Simulation summary

| crystal | space group | theory | result |
|---|---|---|---|
| CsSnSbI6 | No. 149 | r²SCAN+rVV10 | quadrupole coupling size (I) 507 MHz; highest NQR line (I) 134 MHz |
| Cu2MnSnSe2S2 | No. 5 | r2SCAN meta-GGA | electrons per atom (filled shells, Sn 5p) 2.0; electrons per atom (filled shells, Se 4p) 4.8; band centre from the valence band top (filled shells, Se 4p) -3.58 eV; electrons per atom (filled shells, S 3p) 4.8; band centre from the valence band top (filled shells, S 3p) -4.17 eV |